According to PBEsol, monoclinic Sc4CuO7 (C2/m, no. 12) has a unit cell volume of 259.8 Å³ and a number of formula units Z of 2.
According to r²SCAN, Sc6C3S2 (C2/m) has a conventional cell volume of 357.7 Å³ and a number of formula units Z of 2.
At the r2SCAN+U level, monoclinic LaCuZnFeO6 (Pc, no. 7) shows a unit cell volume of 221.4 Å³, a number of atoms in the cell of 20 and a volume per atom of 11.07 Å³.
According to MACE-MPA-0 (machine-learned potential), CdHg3SSe3 (Amm2) has a unit cell volume of 478.1 Å³, a number of formula units Z of 2 and a volume per atom of 29.88 Å³.
According to r²SCAN, cubic TiNiCuAl (F-43m, no. 216) has a volume of the conventional unit cell (16 atoms) of 206.2 Å³.
At the MACE-MPA-0+D3(BJ) (machine-learned potential) level, 15R-ZnS (R3m, no. 160) shows a unit-cell volume (hexagonal axes, Z = 15) of 585.0 Å³.
At the PBE level, Sb4SeS2Te3 (Cm) shows a volume of the conventional unit cell of 620.0 Å³ and a number of formula units Z of 2.
According to MS2, trigonal Mo2Al (P-3m1, no. 164) has a volume of the conventional unit cell (3 atoms) of 45.67 Å³.